DFT results

With r2SCAN meta-GGA, we obtain for As1 Cr1 Rh1 (space group P6̄2m) a Drude plasma energy ħΩ_p of 1.80 eV, an rms Fermi velocity ⟨v_F²⟩^(1/2) of 2.34 ×10⁵ m/s, a ρ0 × λ of 40.2 ×10⁻¹⁶ Ω m², a min. plasma freq. of 1.32 eV, a plasma frequency along the direction where it is highest of 2.51 eV and a product of bulk resistivity and mean free path (ρ0λ) along the optimal axis of 23.3 ×10⁻¹⁶ Ω m². With r2SCAN meta-GGA, we obtain for Mg2Zr2Pt3 (space group R3m) a Drude plasma energy ħΩ_p of 1.44 eV, an rms Fermi velocity ⟨v_F²⟩^(1/2) of 3.65 ×10⁵ m/s, a ρ0 × λ of 89.5 ×10⁻¹⁶ Ω m², a min. plasma freq. of 1.40 eV, a plasma frequency along the direction where it is highest of 1.52 eV and a product of bulk resistivity and mean free path (ρ0λ) along the optimal axis of 80.9 ×10⁻¹⁶ Ω m². With r2SCAN meta-GGA, we obtain for Pd1 Pt1 Y2 (space group P2₁/m) a Drude plasma energy ħΩ_p of 3.79 eV, an rms Fermi velocity ⟨v_F²⟩^(1/2) of 4.50 ×10⁵ m/s, a ρ0 × λ of 16.2 ×10⁻¹⁶ Ω m², a min. plasma freq. of 3.13 eV, a plasma frequency along the direction where it is highest of 4.27 eV and a product of bulk resistivity and mean free path (ρ0λ) along the optimal axis of 13.0 ×10⁻¹⁶ Ω m². Calculations on γ-brass Rh₂Zn₁₁ with r2SCAN meta-GGA yield a Drude plasma energy ħΩ_p of 4.48 eV, an rms Fermi velocity ⟨v_F²⟩^(1/2) of 6.20 ×10⁵ m/s and a ρ0 × λ of 15.9 ×10⁻¹⁶ Ω m². Calculations on Mn6AlSi (space group P4/mmm) with r2SCAN meta-GGA yield a Drude plasma energy ħΩ_p of 3.46 eV, an rms Fermi velocity ⟨v_F²⟩^(1/2) of 3.67 ×10⁵ m/s, a ρ0 × λ of 15.7 ×10⁻¹⁶ Ω m², a min. plasma freq. of 1.78 eV, a plasma frequency along the direction where it is highest of 4.05 eV and a product of bulk resistivity and mean free path (ρ0λ) along the optimal axis of 11.6 ×10⁻¹⁶ Ω m². With r2SCAN meta-GGA, we obtain for Ga4 La3 Pt4 (space group Immm) a Drude plasma energy ħΩ_p of 3.61 eV, an rms Fermi velocity ⟨v_F²⟩^(1/2) of 4.68 ×10⁵ m/s, a ρ0 × λ of 18.9 ×10⁻¹⁶ Ω m², a min. plasma freq. of 3.16 eV, a plasma frequency along the direction where it is highest of 4.10 eV and a product of bulk resistivity and mean free path (ρ0λ) along the optimal axis of 14.8 ×10⁻¹⁶ Ω m². Calculations on Al3 Ca2 Cu1 (space group P6₃/mmc) with r2SCAN meta-GGA yield a Drude plasma energy ħΩ_p of 3.56 eV, an rms Fermi velocity ⟨v_F²⟩^(1/2) of 5.34 ×10⁵ m/s, a ρ0 × λ of 22.1 ×10⁻¹⁶ Ω m², a min. plasma freq. of 2.97 eV, a plasma frequency along the direction where it is highest of 3.81 eV and a product of bulk resistivity and mean free path (ρ0λ) along the optimal axis of 20.5 ×10⁻¹⁶ Ω m². With r2SCAN meta-GGA, we obtain for Ir1 Pt2 Rh1 (space group I4̄m2) a Drude plasma energy ħΩ_p of 7.05 eV, an rms Fermi velocity ⟨v_F²⟩^(1/2) of 4.79 ×10⁵ m/s, a ρ0 × λ of 5.22 ×10⁻¹⁶ Ω m², a min. plasma freq. of 5.50 eV, a plasma frequency along the direction where it is highest of 7.70 eV and a product of bulk resistivity and mean free path (ρ0λ) along the optimal axis of 4.54 ×10⁻¹⁶ Ω m². Calculations on Ti3VGa2 (space group Cmmm) with r2SCAN meta-GGA yield a Drude plasma energy ħΩ_p of 2.73 eV, an rms Fermi velocity ⟨v_F²⟩^(1/2) of 2.53 ×10⁵ m/s, a ρ0 × λ of 18.2 ×10⁻¹⁶ Ω m², a min. plasma freq. of 2.63 eV, a plasma frequency along the direction where it is highest of 2.77 eV and a product of bulk resistivity and mean free path (ρ0λ) along the optimal axis of 17.8 ×10⁻¹⁶ Ω m². Calculations on CaCu4Sn2 (space group I4/mcm) with r2SCAN meta-GGA yield a Drude plasma energy ħΩ_p of 4.91 eV, an rms Fermi velocity ⟨v_F²⟩^(1/2) of 8.01 ×10⁵ m/s, a ρ0 × λ of 17.3 ×10⁻¹⁶ Ω m², a min. plasma freq. of 4.77 eV, a plasma frequency along the direction where it is highest of 5.17 eV and a product of bulk resistivity and mean free path (ρ0λ) along the optimal axis of 16.0 ×10⁻¹⁶ Ω m². With r2SCAN meta-GGA, we obtain for Mo2 Nb2 V3 (space group R3̄m) a Drude plasma energy ħΩ_p of 3.97 eV, an rms Fermi velocity ⟨v_F²⟩^(1/2) of 3.10 ×10⁵ m/s, a ρ0 × λ of 10.9 ×10⁻¹⁶ Ω m², a min. plasma freq. of 3.93 eV, a plasma frequency along the direction where it is highest of 4.05 eV and a product of bulk resistivity and mean free path (ρ0λ) along the optimal axis of 10.6 ×10⁻¹⁶ Ω m². Calculations on Ga6 Mg2 Sc1 (space group P6/mmm) with r2SCAN meta-GGA yield a Drude plasma energy ħΩ_p of 6.66 eV, an rms Fermi velocity ⟨v_F²⟩^(1/2) of 9.66 ×10⁵ m/s, a ρ0 × λ of 11.5 ×10⁻¹⁶ Ω m², a min. plasma freq. of 6.54 eV, a plasma frequency along the direction where it is highest of 6.89 eV and a product of bulk resistivity and mean free path (ρ0λ) along the optimal axis of 10.7 ×10⁻¹⁶ Ω m². With r2SCAN meta-GGA, we obtain for Au7 Ca1 Zn5 (space group Imm2) a Drude plasma energy ħΩ_p of 5.67 eV, an rms Fermi velocity ⟨v_F²⟩^(1/2) of 8.53 ×10⁵ m/s, a ρ0 × λ of 13.6 ×10⁻¹⁶ Ω m², a min. plasma freq. of 5.40 eV, a plasma frequency along the direction where it is highest of 5.84 eV and a product of bulk resistivity and mean free path (ρ0λ) along the optimal axis of 13.0 ×10⁻¹⁶ Ω m². Calculations on C3 Ge1 Ti6 (space group P2₁/m) with r2SCAN meta-GGA yield a Drude plasma energy ħΩ_p of 2.12 eV, an rms Fermi velocity ⟨v_F²⟩^(1/2) of 1.98 ×10⁵ m/s, a ρ0 × λ of 24.2 ×10⁻¹⁶ Ω m², a min. plasma freq. of 1.49 eV, a plasma frequency along the direction where it is highest of 2.76 eV and a product of bulk resistivity and mean free path (ρ0λ) along the optimal axis of 15.7 ×10⁻¹⁶ Ω m². With r2SCAN meta-GGA, we obtain for Ca1 Ga4 Pt1 (space group Cmcm) a Drude plasma energy ħΩ_p of 5.00 eV, an rms Fermi velocity ⟨v_F²⟩^(1/2) of 7.89 ×10⁵ m/s, a ρ0 × λ of 16.5 ×10⁻¹⁶ Ω m², a min. plasma freq. of 4.09 eV, a plasma frequency along the direction where it is highest of 5.90 eV and a product of bulk resistivity and mean free path (ρ0λ) along the optimal axis of 12.1 ×10⁻¹⁶ Ω m². With r2SCAN meta-GGA, we obtain for YGa6Al (space group P4/mmm) a Drude plasma energy ħΩ_p of 6.50 eV, an rms Fermi velocity ⟨v_F²⟩^(1/2) of 8.97 ×10⁵ m/s, a ρ0 × λ of 11.2 ×10⁻¹⁶ Ω m², a min. plasma freq. of 6.26 eV, a plasma frequency along the direction where it is highest of 6.94 eV and a product of bulk resistivity and mean free path (ρ0λ) along the optimal axis of 9.85 ×10⁻¹⁶ Ω m².